DFT results

| formula | space group | method | remark | net magnetic moment [μB per formula unit] |
|---|---|---|---|---|
| CaFeOS | Cmcm | GGA-PBE | another spin order may be lower | 3.99 |
| Zr$_3$TiN$_5$ | P6$_3$/mmc | r2SCAN meta-GGA | - | 0.00 |
| Ba$_5$Pd$_3$H$_2$ | C2/m | r2SCAN meta-GGA | - | 0.00 |
| Y6Ag5Tl | Cmmm | r2SCAN meta-GGA | - | 0.00 |
| AgCrS$_2$ (silver chromium disulfide) | R3m | r2SCAN meta-GGA | other calculations of this phase find no net moment | 3.0 |
| YNbF$_6$ | P3 | r2SCAN meta-GGA | - | 0.19 |
| MgLaFe2Sb2 | P-3m1 | WC | another spin order may be lower | 3.49 |
| Fe$_9$O$_{10}$ | P$\bar{1}$ | MVS | not the ground state | 38.0 |
| Lu2O3 | Pbcn | r2SCAN meta-GGA | - | 0.00 |
| IrCoCuAl | F$\bar{4}$3m | r2SCAN meta-GGA | another spin order may be lower | 1.45 |
| K$_7$AgV$_8$Te$_8$O$_{48}$ | P$\bar{3}$ | r2SCAN meta-GGA | - | 0.00 |
| CuP$_2$ (copper diphosphide) | P2$_1$/c | GGA-PBE | - | 0.00 |
| Pt$_4$Ge$_3$P | Pm | GGA-PBE | - | 0.00 |
| K4Pd3S2 | P-3m1 | r2SCAN meta-GGA | - | 0.00 |
| MnSn$_6$ | Cmcm | DFT-LDA | another spin order may be lower | 3.02 |
| Co$_9$ZnGe$_2$ | P6$_3$/mmc | r2SCAN meta-GGA | - | 14.54 |